Calculated properties

Hf2RuIr (Cmcm) by r2SCAN meta-GGA (remark: metallic, and in good metals electrons carry most of the heat) → bulk over shear modulus 3.07, longitudinal sound speed 4.39 km/s, transverse sound speed 2.09 km/s, mean sound speed 2.35 km/s, Debye temperature 270 K, minimum lattice thermal conductivity 0.71 W/(m K)
TaFe2Pt9 (P4/mmm) by r2SCAN meta-GGA → sizes of spin moments (with spin-orbit coupling, Fe) 3.60 μB
Cs4HfSeS3 (P-43n) by r²SCAN+rVV10 → shear modulus 5 GPa, Young's modulus 15 GPa
Ta2Si2O8(SO4) (Cc) by r²SCAN+SOC → valence spin splitting 0.00 meV, conduction spin splitting 75 meV
Cu2ZnSnTeSe3 (Cm) by r2SCAN meta-GGA → density 5.74 g/cm³, energy above competing phases 28 meV/atom, cohesive energy 3.21 eV/atom
PtIn5 (I4/mcm) by r2SCAN meta-GGA → volume 23.1 Å³ per atom
CaMn4O8 (R-3m) by r²SCAN+U → plasma frequency 0.61 eV, rms Fermi velocity 1.11 ×10⁵ m/s, resistivity times mean free path 156 ×10⁻¹⁶ Ω m², lowest plasma frequency 0.41 eV, highest plasma frequency 0.69 eV, resistivity times mean free path along best axis 129 ×10⁻¹⁶ Ω m²
zinc blende CoN, -4.5% uniaxial strain along [110] by HSE06 hybrid DFT → volume 9.2 Å³ per atom